Computed values

O₆PuSr₂U [P2₁/c]
functional: r2SCAN+U
electron effective mass m*: 3.00 mₑ